DFT results

crystal & symmetry & method & result \\
\hline
Mn$_{8}$Co$_{13}$Sb$_{8}$ & R3m & r2SCAN & cell volume (hexagonal axes, Z = 3) 1229 Å³ \\
Al7PN2Sb4 & R3m & PBEsol & cell volume (hexagonal axes, 42 atoms) 921.7 Å³ \\